DFT results

crystal, space group, functional, remark, total spin moment [μB per formula unit]
PbSiF6, R-3m, r2SCAN+rVV10, -, 0.00
ScGeBO5, P3_1, r²SCAN, -, 0.00
La2MgCoO6, C2, r2SCAN+U, -, 0.00
Mn3Zn2Al, Cmmm, GGA-PBEsol, another spin order may be lower, 7.87